Task: estimate the r2SCAN meta-GGA result for InNb$_4$C$_2$Se in P$\bar{6}$m2.
Answer: absorption cross section per unit volume of a small sphere in water from 400 to 700 nm 14 μm²/μm³ and absorption cross section per unit volume of a small sphere in water from 700 to 1350 nm 5.8 μm²/μm³

Task: estimate the r2SCAN+rVV10 result for C$_{18}$H$_{12}$N$_2$O$_4$Zn in P$\bar{1}$.
Answer: area-normalized exfoliation energy 13.5 meV/Å², per-atom exfoliation energy 21 meV per atom, single-layer ionization energy (IE) 5.76 eV and monolayer electron affinity 3.17 eV

Task: estimate the r2SCAN+rVV10 result for C$_{12}$H$_{12}$FeN$_{10}$O$_2$ in P2$_1$/c.
Answer: average Bader charge of Fe 1.33 e, average Bader charge of C 0.34 e, average Bader charge of O -1.23 e, average Bader charge of N -0.62 e and average Bader charge of H 0.28 e

Q: What does r2SCAN+rVV10 with HSE06 band edges give for a RbNdSe$_2$ (0001)/PbTi$_3$O$_7$ (001) stack (remark: 4f levels left out)?
A: The valence band lineup (film measured from the substrate) is 2.55 eV and the conduction band lineup (film measured from the substrate) is 1.77 eV.

Task: estimate the r2SCAN+U result for CdFe$_3$C$_4$O$_{12}$ in P1.
Answer: paramagnetic Curie–Weiss temperature -14 K

Q: What does HISS give for MnCo2Ge in Fm-3m (at 7.5 GPa) (remark: doubtful: the run may have ended in a false, metastable or unconverged electronic or spin state)?
A: The lowest optical phonon frequency at Γ (imaginary shown as negative) is 222.3 cm⁻¹.

Q: What does r2SCAN+rVV10 give for Sr3MgCdSb2Te2 in P3m1?
A: The mass density is 4.96 g/cm^3, the formation energy with respect to competing phases is 31 meV per atom and the E$_{coh}$ per atom is 3.49 eV/atom.

Task: estimate the r2SCAN meta-GGA result for SrSc2Si3O10 in P21/m (at 300 K).
Answer: κ$_{ph}$ 5.3 W/m-K, κ$_{lat}$ without phonon-isotope scattering 5.3 W/m-K, polycrystalline lattice thermal conductivity (100 nm grain size) 3.8 W/m-K, phonon thermal diffusivity 2.3 mm²/s, heat capacity at constant volume (C$_v$) 2.31 MJ/(m³ K) and heat-capacity-weighted anharmonic linewidth-to-frequency ratio in percent 1.4

Q: What does r2SCAN meta-GGA give for Mn$_2$P (dimanganese phosphide) in P4/nmm?
A: The unscreened free-carrier plasma energy ħω_p is 2.41 eV, the lowest bare plasma energy over all polarisations is 1.27 eV, the lowest plasmon energy ħω_pl is 20.22 eV, the solar energy absorption of an opaque layer is 48 %, the VLT (10 nm film) is 21 % and the hyperbolic window width is 0.00 eV.

Q: What does r2SCAN+rVV10 give for amorphous 49.7SnO$_2$-32ZnO-14.8Al$_2$O$_3$-3.6Ga$_2$O$_3$ (mol%) (remark: a learned potential made the glass; this method failed its lab check; its conductivities tend to be low)?
A: The κ$_{AF}$ at 100 K is 0.419 W/m-K, the κ$_{AF}$ at 150 K is 0.569 W/m-K, the κ$_{AF}$ at 200 K is 0.677 W/m-K, the κ$_{AF}$ at 250 K is 0.754 W/m-K, the κ$_{AF}$ at 400 K is 0.879 W/m-K and the κ$_{AF}$ at 500 K is 0.918 W/m-K.

Q: What does HSE06+D3(BJ) give for TiZr$_2$S$_2$Se$_4$ in P3m1 (remark: doubtful: it includes the strain energy of another functional's geometry)?
A: The formation enthalpy is -1.5 eV/atom.

Q: What does r2SCAN meta-GGA give for Sn$_4$GaIn$_5$ in P4/mmm?
A: The Fermi-level density of states g(E$_F$) in the presence of SOC is 0.50 per eV per atom.

Task: estimate the HSE06 hybrid DFT result for ZrSr$_2$Te$_4$ in Pbam.
Answer: theoretical bandgap energy 0.8 eV

Task: estimate the DFT (PBEsol) result for MnBa$_2$S$_3$ in Pnma (temperature: 300) (remark: without scattering by spins).
Answer: lattice thermal conductivity along the most conductive direction at room temperature from the Boltzmann transport equation with PBEsol 2.97 W/m-K, average κ$_L$ at room temperature without isotope scattering (PBEsol, phonon BTE) 2.17 W/m-K, κ$_L$ along a at room temperature (PBEsol, phonon BTE) 1.84 W/m-K, PBEsol phonon thermal conductivity in the b direction at room temperature from Boltzmann transport theory 2.97 W/m-K and κ$_{lat}$,c (300 K, BTE, PBEsol) 1.67 W/m-K

Q: What does r2SCAN meta-GGA give for Ga$_4$Pt$_2$Ba$_3$ in C2/m?
A: The barium 5p occupation number per atom is 5.9, the barium 5p band centre (filled states only, Fermi level at zero) is -13.78 eV, the platinum 5d occupation number per atom is 9.1, the platinum 5d band centre (filled states only, Fermi level at zero) is -3.16 eV, the gallium 4s occupation number per atom is 1.4 and the gallium 4s band centre (filled states only, Fermi level at zero) is -6.09 eV.

Task: estimate the r2SCAN meta-GGA result for In$_4$Pd$_2$CeNa in Amm2.
Answer: density of electronic states at ε$_F$ 0.40 per eV per atom

Q: What does r2SCAN+rVV10 give for PbRbSb in Pnma?
A: The shortest Pb–Sb distance is 3.07 Å and the shortest Rb–Sb distance is 3.73 Å.

Q: What does r2SCAN+U give for MoCaBa$_2$O$_6$ in I4/m?
A: The total magnetic moment per atom is 0.0 μB/atom.

Task: estimate the r2SCAN meta-GGA result for TiDy$_2$O$_5$ in Pnma.
Answer: mean onsite force constant of the dysprosium atoms 224 N/m, mean onsite force constant of the titanium atoms 495 N/m and mean onsite force constant of the oxygen atoms 205 N/m

Task: estimate the r2SCAN+rVV10 with HSE06 band edges result for Mg vacancy in MgCd4S5 in I-4.
Answer: spectral width of the emission at room temperature (e⁻ capture, initial q = -1) 0.39 eV

Task: estimate the r2SCAN with HSE06 band edges result for the point defect Ti$_{Zn}$ in Ti$_3$Zn$_2$O$_8$ in P4$_3$32 (in the growth that favours it most) (remark: further charges may be stable).
Answer: formation energy at the VBM for charge state +2 -6.46 eV and formation energy at the VBM for charge state +1 -2.54 eV

Task: estimate the r2SCAN+U result for TmCrO4 in I4122.
Answer: electric field gradient (EFG) V$_{zz}$ at chromium nuclei 10.8 ×10²¹ V/m², Cr-site field-gradient asymmetry parameter 0.40, absolute value of eQV_zz/h at the chromium nucleus 39.0 MHz, highest-frequency Cr NQR line 20.0 MHz, electric field gradient (EFG) V$_{zz}$ at oxygen nuclei -4.18 ×10²¹ V/m² and O-site field-gradient asymmetry parameter 1

Task: estimate the r2SCAN+U result for MnSe$_2$O$_5$ in C2/c.
Answer: C46 4.7 GPa

Task: estimate the MACE-MPA-0 (machine-learned potential) result for InNbTa$_2$ in P4/mmm.
Answer: G$_{VRH}$ 58.57 GPa, Young's modulus (Voigt–Reuss–Hill average) 156.8 GPa, elastic constant C$_{11}$ 207.6 GPa, elastic constant C$_{12}$ 133.6 GPa, elastic constant C$_{13}$ 134.9 GPa and elastic constant C$_{33}$ 239.4 GPa